r2SCAN+rVV10 run on amorphous Si35Ba33Al32 oxynitride with 24% N (remark: a learned potential made the glass) finished: dens. = 3.93 g/cm^3
DFT-r2SCAN run on Y3PdCu intermetallic in #146 finished: mass per unit volume = 5.97 g/cm^3, energy relative to competing phases = 40 meV atom⁻¹, cohesive energy = 4.52 eV/atom, total density of states (TDOS) at E_F = 1.17 per eV per atom
DFT-r2SCAN run on TaCuAgCsTe4 in #40 finished: mass per unit volume = 5.85 g/cm^3, energy relative to competing phases = 0 meV atom⁻¹
DFT-r2SCAN run on amorphous Fe55B33Zr12 (remark: a learned potential made the glass) finished: mass density ρ_m = 6.899 g/cm^3, formation energy per atom = -0.112 eV/atom
DFT-r2SCAN run on rutile platinum(IV) oxide finished: mass per unit volume = 11.54 g/cm^3, cohesive energy = 4.37 eV/atom, total density of states (TDOS) at E_F = 0.274 per eV per atom; vs lab value: PtO2 (phase not stated): density = 10200 kg/m³ (298 K)
r2SCAN+D4 run on bis(guanidinium) hexafluorosilicate (SiC2N6H12F6) in #12 finished: mass per unit volume = 1.78 g/cm^3, energy relative to competing phases = -1 meV atom⁻¹
r2SCAN+rVV10 run on AgZn3ScSe5 (silver zinc scandium selenide) in #156 finished: mass per unit volume = 5.40 g/cm^3, energy relative to competing phases = 22 meV atom⁻¹, cohesive energy = 3.58 eV/atom
DFT-PBEsol run on NbWCo6 intermetallic in #164 finished: mass per unit volume = 11.58 g/cm^3, mean nearest-neighbor separation = 2.449 Å, length of lattice vector a = 5.066 Å, cell parameter along the c axis = 8.131 Å, average distance from the Co site to its 12 nearest neighbors = 2.513 Å
r2SCAN+rVV10 run on a-In20Ga8Se6S66 (remark: a learned potential made the glass) finished: dens. = 3.55 g/cm^3
DFT-r2SCAN run on Mo2Tc2C3 (molybdenum technetium carbide) in #194 finished: mass per unit volume = 9.34 g/cm^3, energy relative to competing phases = 22 meV atom⁻¹, cohesive energy = 6.77 eV/atom, total density of states (TDOS) at E_F = 0.32 per eV per atom
r2SCAN+rVV10 run on a-Sn13Ge13Si11Te63 (remark: a learned potential made the glass) finished: dens. = 5.27 g/cm^3
DFT-r2SCAN run on La16Al13 intermetallic in #189 finished: mass per unit volume = 5.21 g/cm^3